Calculated properties

Task: estimate the r2SCAN meta-GGA result for Cs2NpTa3O12 (space group #166).
Answer: energy above hull 12 meV/atom, cohesive energy 6.43 eV/atom, density 6.90 g/cm³ and formation energy with spin-orbit coupling -2.918 eV/atom

Task: estimate the r²SCAN+U result for Ca2DyUO6 (space group R3) (remark: 4f levels left out).
Answer: energy above hull 2 meV/atom, density 6.53 g/cm³ and net moment without 4f moments 1 μB per formula unit

Q: What does r²SCAN+rVV10 give for Rb3KNp2Se6 (space group C2/m)?
A: The energy above hull is 37 meV/atom, the cohesive energy is 4.03 eV/atom, the density is 5.29 g/cm³ and the formation energy with spin-orbit coupling is -1.570 eV/atom.

Task: estimate the r²SCAN+rVV10 result for Ag2PbSnBr6 (space group #148).
Answer: energy above hull 43 meV/atom, cohesive energy 2.88 eV/atom, density 5.47 g/cm³ and formation energy with spin-orbit coupling -0.663 eV/atom

Task: estimate the r²SCAN+rVV10 result for CsCeThTe6 (space group #38).
Answer: energy above hull 20 meV/atom, cohesive energy 4.22 eV/atom, density 6.17 g/cm³ and formation energy with spin-orbit coupling -1.274 eV/atom

Task: estimate the r²SCAN+rVV10 result for RbNaBr2 (space group #166).
Answer: energy above hull 29 meV/atom, cohesive energy 3.10 eV/atom and density 3.45 g/cm³

Q: What does r²SCAN+rVV10 give for BaAg2SiTe2S2 (space group #5)?
A: The energy above hull is 72 meV/atom, the cohesive energy is 3.89 eV/atom, the density is 5.45 g/cm³ and the formation energy with spin-orbit coupling is -0.817 eV/atom.

Task: estimate the r²SCAN+rVV10 result for N (space group #167).
Answer: energy above hull 0.0 meV/atom, cohesive energy 4.84 eV/atom and density 1.15 g/cm³
Experimentally, N (solid) has a cohesive energy of 4.91 eV per atom (0 K) and a density of 1.03 g/cm³ (solidified gas).

Task: estimate the r²SCAN+rVV10 result for TlAg2RhCl8 (space group #10).
Answer: energy above hull 30 meV/atom, cohesive energy 2.92 eV/atom, density 4.77 g/cm³ and formation energy with spin-orbit coupling -0.825 eV/atom

Task: estimate the r2SCAN meta-GGA result for AcCu2GaS4 (space group I222).
Answer: energy above hull 53 meV/atom, cohesive energy 4.40 eV/atom, density 5.46 g/cm³ and formation energy with spin-orbit coupling -1.154 eV/atom

Q: What does r²SCAN+U give for BaSr2Mn2Si4O14 (space group #5)?
A: The energy above hull is 0.0 meV/atom and the density is 4.28 g/cm³.

Task: estimate the r2SCAN meta-GGA result for BaAsO2Cl (space group #63).
Answer: energy above hull 79 meV/atom, cohesive energy 4.57 eV/atom and density 4.64 g/cm³

Q: What does r²SCAN+rVV10 give for Cs3TlBi2 (space group #72)?
A: The energy above hull is 36 meV/atom, the cohesive energy is 2.08 eV/atom, the density is 5.76 g/cm³ and the formation energy with spin-orbit coupling is -0.472 eV/atom.

Task: estimate the r²SCAN+rVV10 result for C32H20Br4N6NiS4 (space group #2).
Answer: energy above hull 355 meV/atom, cohesive energy 5.07 eV/atom and density 2.00 g/cm³

Task: estimate the r²SCAN+U result for Ra3MnSn2O9 (space group P-3m1).
Answer: energy above hull 86 meV/atom, density 8.87 g/cm³ and formation energy with spin-orbit coupling -2.374 eV/atom

Task: estimate the r²SCAN+rVV10 result for C3H4CdIN3S (space group P21/c).
Answer: energy above hull 226 meV/atom, cohesive energy 4.19 eV/atom, density 2.98 g/cm³ and formation energy with spin-orbit coupling -0.130 eV/atom

Task: estimate the r2SCAN meta-GGA result for Ce4NpO10 (space group #139).
Answer: energy above hull 1 meV/atom, cohesive energy 6.96 eV/atom, density 7.93 g/cm³ and formation energy with spin-orbit coupling -3.720 eV/atom

Q: What does r²SCAN+rVV10 give for C10H12N2O10S2Zn (space group #14)?
A: The energy above hull is 178 meV/atom, the cohesive energy is 4.73 eV/atom and the density is 2.08 g/cm³.

Task: estimate the r2SCAN meta-GGA result for Li8TaNb7O24 (space group #146).
Answer: energy above hull 0.0 meV/atom, cohesive energy 6.16 eV/atom, density 4.99 g/cm³, formation energy with spin-orbit coupling -2.815 eV/atom and cohesive energy with spin-orbit coupling 6.13 eV/atom

Q: What does r²SCAN+U give for CdMn2TiO6 (space group #146)?
A: The energy above hull is 28 meV/atom and the density is 5.52 g/cm³.

Task: estimate the r2SCAN meta-GGA result for Rb3Ru2O6 (space group #146).
Answer: energy above hull 0.0 meV/atom, cohesive energy 4.34 eV/atom and density 4.81 g/cm³

Task: estimate the r2SCAN meta-GGA result for monoclinic AgO.
Answer: energy above hull 0.0 meV/atom, cohesive energy 3.01 eV/atom and density 7.60 g/cm³
As measured, it has a density of 7.5 g/cm³ (298 K).

Q: What does r²SCAN+U give for Mn2Fe3Sb(PO4)6 (space group R3)?
A: The energy above hull is 9 meV/atom, the density is 3.58 g/cm³ and the formation energy with spin-orbit coupling is -2.239 eV/atom.

Task: estimate the r²SCAN+rVV10 result for Na2Ge2Se5 (space group #33).
Answer: energy above hull 0.0 meV/atom, cohesive energy 3.36 eV/atom and density 4.11 g/cm³
Experimentally, Na2Ge2Se5 (orthorhombic, first modification) has a density of 4 g/cm³ (experimental density).